formula, space group, case, theory, remark, result
amorphous Al74Si26 oxynitride with 43% N, -, -, r2SCAN+rVV10, a learned potential made the glass, Cahill-Pohl minimum thermal conductivity at 300 K 1.5 W m-1 K-1; high-temperature limit of the Cahill-Pohl minimum thermal conductivity 2.0 W m-1 K-1; P-wave velocity VP 8.68 km s⁻¹; vT 4.82 km s⁻¹
trigonal Co₃MnV₂(101̄0), P3̄m1, -, r2SCAN+rVV10, -, vacuum work function 4.21 eV
rhombohedral Al₂ZnAg, R3m, -, r2SCAN meta-GGA, -, Im ε_inter at ħω = 0.5 eV 140; Im ε_inter at ħω = 0.75 eV 126; Im ε_inter at ħω = 1 eV 97; Im ε_inter at ħω = 1.25 eV 80; Im ε_inter at ħω = 1.5 eV 54; Im ε_inter at ħω = 2 eV 27
monoclinic KH₄C₂PO₆, P2₁, -, r2SCAN meta-GGA, -, calculated energy band gap 5.75 eV
cubic Ni₄ZrMg, F4̄3m, -, r2SCAN meta-GGA, -, plasma frequency 2.68 eV; root-mean-square Fermi velocity 2.85 ×10⁵ m/s; ρλ 20.8 ×10⁻¹⁶ Ω m²
orthorhombic Ag₃PSe₄, Pmn2₁, "F atom occupying a Se lattice site, Wyck. 4b, frac. coords. 0.23 0.64 0.5", r2SCAN with HSE06 band edges, -, (1-/1+) defect level above the top of the valence band 1.27 eV; (1-/1+) defect level below the bottom of the conduction band 0.13 eV
TmBi2O4I, P4/mmm, at 600 K, r2SCAN meta-GGA, -, size of cubic forces relative to harmonic forces in per cent for classical thermal motion 22; four-phonon percentage of the total scattering rate of heat-carrying phonons 16; 100 × κC/(κP + κC) 13
monoclinic PdAg₂F₇, C2/c, -, r2SCAN meta-GGA, -, spin splitting between the valence band edges 0.12 eV; CBM offset between the two spin channels 0.85 eV